Cu1 In2 Pd3 [P4/mmm, #123] by HSE06 -> unit cell volume (Z = 1) 97.00 Å³, volume per atom 16.17 Å³
Bi1 Mg3 Pd4 [R-3m, #166] by r²SCAN+rVV10 -> unit cell volume (hexagonal axes, 24 atoms) 403.4 Å³
Ba2 Nb1 O6 Zr1 [Fm-3m, #225] by r²SCAN+SOC -> unit cell volume 572.4 Å³, number of formula units Z 4
normal spinel MgGa2O4 by GFN1-xTB (tight binding) -> unit cell volume 617.7 Å³, number of atoms in the cell 56